[DFT (r2SCAN)] IrSrGe3 (I4mm): energy above hull = 0.0 meV/atom, cohesive energy = 4.69 eV/atom, states at Fermi level = 0.32 per eV per atom, unenhanced Sommerfeld coefficient = 3.75 mJ/(mol K²), density = 8.16 g/cm³, formation energy with spin-orbit coupling = -0.570 eV/atom
[r2SCAN+rVV10] Bi8Pd3Ca4 (P-4m2): energy above hull = 58 meV/atom, cohesive energy = 3.42 eV/atom, states at Fermi level = 0.53 per eV per atom, unenhanced Sommerfeld coefficient = 18.8 mJ/(mol K²), density = 8.79 g/cm³, formation energy with spin-orbit coupling = -0.575 eV/atom
[DFT (r2SCAN)] Bi3O10P2 (P-1): energy above hull = 84 meV/atom, cohesive energy = 4.61 eV/atom, states at Fermi level = 0.25 per eV per atom, unenhanced Sommerfeld coefficient = 9.0 mJ/(mol K²), density = 6.81 g/cm³, formation energy with spin-orbit coupling = -1.707 eV/atom
[DFT (r2SCAN)] Ga3CuTi2 (Fmmm): energy above hull = 29 meV/atom, cohesive energy = 4.04 eV/atom, states at Fermi level = 0.33 per eV per atom, unenhanced Sommerfeld coefficient = 4.62 mJ/(mol K²), density = 6.87 g/cm³
[DFT (r2SCAN)] Ba2SrIn2 (C2/m): energy above hull = 21 meV/atom, cohesive energy = 2.60 eV/atom, states at Fermi level = 0.61 per eV per atom, unenhanced Sommerfeld coefficient = 7.20 mJ/(mol K²), density = 4.91 g/cm³
[DFT (r2SCAN)] ZnAuMg (P-62m): energy above hull = 9 meV/atom, cohesive energy = 2.61 eV/atom, states at Fermi level = 0.23 per eV per atom, unenhanced Sommerfeld coefficient = 1.65 mJ/(mol K²), density = 8.94 g/cm³, formation energy with spin-orbit coupling = -0.428 eV/atom
[DFT (r2SCAN)] Zn6Hf6N (Fd-3m): energy above hull = 0.0 meV/atom, cohesive energy = 4.54 eV/atom, states at Fermi level = 0.80 per eV per atom, unenhanced Sommerfeld coefficient = 24.6 mJ/(mol K²), density = 11.64 g/cm³, formation energy with spin-orbit coupling = -0.553 eV/atom
[r2SCAN+U+rVV10] MoAg3Cl8 (C222): energy above hull = 19 meV/atom, states at Fermi level = 0.31 per eV per atom, unenhanced Sommerfeld coefficient = 8.8 mJ/(mol K²), density = 4.04 g/cm³
[DFT (r2SCAN)] V3WCr2 (P4/mmm): energy above hull = 42 meV/atom, cohesive energy = 4.82 eV/atom, states at Fermi level = 0.82 per eV per atom, unenhanced Sommerfeld coefficient = 11.64 mJ/(mol K²), density = 9.14 g/cm³, formation energy with spin-orbit coupling = 0.012 eV/atom
[DFT (r2SCAN)] Rh7Sc4Sb6 (Im-3m): energy above hull = 26 meV/atom, cohesive energy = 4.95 eV/atom, states at Fermi level = 0.51 per eV per atom, unenhanced Sommerfeld coefficient = 20.2 mJ/(mol K²), density = 8.68 g/cm³, formation energy with spin-orbit coupling = -0.857 eV/atom
[DFT (r2SCAN)] Ti2Al3 (P4/m): energy above hull = 1 meV/atom, cohesive energy = 4.49 eV/atom, states at Fermi level = 0.59 per eV per atom, unenhanced Sommerfeld coefficient = 7.00 mJ/(mol K²), density = 3.69 g/cm³
[r2SCAN+rVV10] CrVSe4 (P2/m): energy above hull = 43 meV/atom, cohesive energy = 3.99 eV/atom, states at Fermi level = 0.49 per eV per atom, unenhanced Sommerfeld coefficient = 6.96 mJ/(mol K²), density = 5.65 g/cm³
[r2SCAN+U] CrBa3Sb2O9 (P-3m1): energy above hull = 40 meV/atom, states at Fermi level = 0.08 per eV per atom, unenhanced Sommerfeld coefficient = 2.7 mJ/(mol K²), density = 6.83 g/cm³, formation energy with spin-orbit coupling = -2.454 eV/atom
[r2SCAN+rVV10] Ce4N2Te2Se (C2/m): energy above hull = 0.0 meV/atom, cohesive energy = 5.77 eV/atom, states at Fermi level = 0.82 per eV per atom, unenhanced Sommerfeld coefficient = 17.37 mJ/(mol K²), density = 6.63 g/cm³, formation energy with spin-orbit coupling = -1.913 eV/atom
[DFT (r2SCAN)] AlZnFe14 (P4/mmm): energy above hull = 13 meV/atom, cohesive energy = 4.44 eV/atom, states at Fermi level = 0.59 per eV per atom, unenhanced Sommerfeld coefficient = 22.2 mJ/(mol K²), density = 7.63 g/cm³
[r2SCAN+rVV10] CuAgPSe4 (I-4): energy above hull = 45 meV/atom, cohesive energy = 3.20 eV/atom, states at Fermi level = 0.88 per eV per atom, unenhanced Sommerfeld coefficient = 14.49 mJ/(mol K²), density = 5.06 g/cm³
[DFT (r2SCAN)] BaFe2Ga3 (Cmcm): energy above hull = 111 meV/atom, cohesive energy = 3.57 eV/atom, states at Fermi level = 0.55 per eV per atom, unenhanced Sommerfeld coefficient = 7.74 mJ/(mol K²), density = 6.65 g/cm³
[DFT (r2SCAN)] Rh2HoSi2 (I4/mmm): energy above hull = 0.0 meV/atom, states at Fermi level = 0.42 per eV per atom, unenhanced Sommerfeld coefficient = 5.00 mJ/(mol K²), density = 8.82 g/cm³
[r2SCAN+rVV10] Tl2InUTe4 (P2/m): energy above hull = 58 meV/atom, cohesive energy = 3.52 eV/atom, states at Fermi level = 0.28 per eV per atom, unenhanced Sommerfeld coefficient = 5.28 mJ/(mol K²), density = 7.71 g/cm³, formation energy with spin-orbit coupling = -0.561 eV/atom
[DFT (r2SCAN)] ZnCaGe (P63/mmc): energy above hull = 0.0 meV/atom, cohesive energy = 3.10 eV/atom, states at Fermi level = 0.10 per eV per atom, unenhanced Sommerfeld coefficient = 0.69 mJ/(mol K²), density = 4.56 g/cm³
[DFT (r2SCAN)] IrLa3Si2 (Pnma): energy above hull = 21 meV/atom, cohesive energy = 5.57 eV/atom, states at Fermi level = 0.32 per eV per atom, unenhanced Sommerfeld coefficient = 4.50 mJ/(mol K²), density = 7.04 g/cm³, formation energy with spin-orbit coupling = -0.859 eV/atom
[DFT (r2SCAN)] InNi8Y3 (R3m): energy above hull = 26 meV/atom, cohesive energy = 4.70 eV/atom, states at Fermi level = 0.72 per eV per atom, unenhanced Sommerfeld coefficient = 20.3 mJ/(mol K²), density = 8.03 g/cm³
[DFT (r2SCAN)] IrHfSr2O6 (C2/m): energy above hull = 5 meV/atom, cohesive energy = 6.16 eV/atom, states at Fermi level = 0.35 per eV per atom, unenhanced Sommerfeld coefficient = 8.3 mJ/(mol K²), density = 8.24 g/cm³, formation energy with spin-orbit coupling = -2.762 eV/atom
[DFT (r2SCAN)] Al3Pd2Sc3 (P-62m): energy above hull = 107 meV/atom, cohesive energy = 4.58 eV/atom, states at Fermi level = 0.60 per eV per atom, unenhanced Sommerfeld coefficient = 11.36 mJ/(mol K²), density = 4.81 g/cm³
[r2SCAN+rVV10] La2YCBi (P4/mmm): energy above hull = 99 meV/atom, cohesive energy = 5.26 eV/atom, states at Fermi level = 0.65 per eV per atom, unenhanced Sommerfeld coefficient = 7.65 mJ/(mol K²), density = 7.30 g/cm³, formation energy with spin-orbit coupling = -0.634 eV/atom
[r2SCAN+rVV10] Sc5LaSb6 (C2/m): energy above hull = 34 meV/atom, cohesive energy = 4.67 eV/atom, states at Fermi level = 0.14 per eV per atom, unenhanced Sommerfeld coefficient = 4.0 mJ/(mol K²), density = 5.66 g/cm³, formation energy with spin-orbit coupling = -1.162 eV/atom
[DFT (r2SCAN)] TiPtZn (P-62m): energy above hull = 34 meV/atom, cohesive energy = 4.70 eV/atom, states at Fermi level = 0.53 per eV per atom, unenhanced Sommerfeld coefficient = 3.78 mJ/(mol K²), density = 11.39 g/cm³, formation energy with spin-orbit coupling = -0.748 eV/atom
[DFT (r2SCAN)] ZrHf2 (I4/mmm): energy above hull = 93 meV/atom, cohesive energy = 6.06 eV/atom, states at Fermi level = 1.37 per eV per atom, unenhanced Sommerfeld coefficient = 9.69 mJ/(mol K²), density = 10.91 g/cm³, formation energy with spin-orbit coupling = 0.074 eV/atom
[DFT (r2SCAN)] CuRhScSi2 (I-4m2): energy above hull = 46 meV/atom, cohesive energy = 5.30 eV/atom, states at Fermi level = 0.60 per eV per atom, unenhanced Sommerfeld coefficient = 7.15 mJ/(mol K²), density = 5.94 g/cm³
[DFT (r2SCAN)] AlPd2Mg2 (Immm): energy above hull = 77 meV/atom, cohesive energy = 3.69 eV/atom, states at Fermi level = 0.37 per eV per atom, unenhanced Sommerfeld coefficient = 4.35 mJ/(mol K²), density = 5.54 g/cm³
[DFT (r2SCAN)] Pt3Ni7 (C2/m): energy above hull = 5 meV/atom, cohesive energy = 5.05 eV/atom, states at Fermi level = 1.12 per eV per atom, unenhanced Sommerfeld coefficient = 26.5 mJ/(mol K²), density = 13.61 g/cm³, formation energy with spin-orbit coupling = -0.090 eV/atom [measured: Pt0.3Ni0.7 (alloy, Fm-3m): formation enthalpy = -7.811 kJ/mol (298 K, solid solution, from solid Pt and Ni)]
[DFT (r2SCAN)] Zn5Ru5Y2 (Pmmm): energy above hull = 73 meV/atom, cohesive energy = 4.12 eV/atom, states at Fermi level = 0.64 per eV per atom, unenhanced Sommerfeld coefficient = 18.1 mJ/(mol K²), density = 8.48 g/cm³